| crystal | symmetry | functional | result |
|---|---|---|---|
| Ag2SiTe4Zn | I-42m | PBEsol | cell volume V 464.9 Å³; number of formula units Z 2 |
| LaCu2Au4 | P42/ncm | r2SCAN | cell volume V 1023 Å³; number of atoms in the cell 56 |
| CoCsH6Li2 | Cmmm | PBE | conventional cell volume 260.4 Å³; number of formula units Z 2; volume per atom 13.02 Å³ |
| hafnium oxide (HfO2) | P4_2/nmc | SevenNet-l3i5 (machine-learned potential) | unit cell volume (6 atoms) 67.51 Å³ |
| BaNiSi | Cmce | r2SCAN | unit cell volume (24 atoms) 583.4 Å³ |
| aluminum arsenite (AlAsO3) | Pnma | r2SCAN+D4 | cell volume (Z = 4) 195.2 Å³ |
| Ga5SiTe4 | I4/m | HSE06 | conventional cell volume 519.6 Å³; number of atoms in the cell 20 |
| C32H36N2O4S2 | P-1 | r2SCAN+rVV10 | cell volume 693.1 Å³; number of formula units Z 1; volume per atom 9.120 Å³ |
| ordered RbI0.25Cl0.75 | Pm-3m | PBE | conventional cell volume 336.3 Å³; number of atoms in the cell 8; volume per atom 42.03 Å³ |
| Bi4S5Te | Pnma | r2SCAN+rVV10 | conventional cell volume 1090 Å³; number of formula units Z 4 |
| Mg3FeB8 | Cmmm | PET-OMat-S (machine-learned potential) | cell volume V 214.2 Å³; number of formula units Z 2 |
| Tc3C | P63/mmc | r2SCAN | unit cell volume 97.44 Å³; number of formula units Z 2; volume per atom 12.18 Å³ |
| PtRh | P4/mmm | HSE06 | volume of the conventional unit cell 28.58 Å³; number of formula units Z 1 |
| O8SiSrTaV | P3 | PBEsol | unit-cell volume (Z = 1) 166.3 Å³ |
| cubic potassium cadmium fluoride | - | optB88-vdW | volume of the conventional unit cell (5 atoms) 86.51 Å³ |
| GeSi7Ti4 | C2 | PBE | cell volume 346.6 Å³; number of formula units Z 2 |